First-principles data

NiCo3Fe4B4 (#38) was studied in vdW-DF-cx (remark: another spin order may be lower), where its net magnetic moment per formula unit equals 10.12 μB.
TiZnMnO4 (#91) was studied in DFT-r2SCAN, where its net magnetic moment per formula unit equals 0.00 μB.